Simulation summary

We ran PBEsol+DMFT at 600 K with a fixed double counting on FeB2 (R-3m) (double counting: fixed, bands: pbesol, kelvin: 600) and found that its share of the density of states projected onto magnetic ions at the poorer gap edge in dynamical mean-field theory (0 if there is no gap or a wide band sets it) is 0.00 % and its electronic heat capacity coefficient by DMFT is 18 mJ/(mol K²).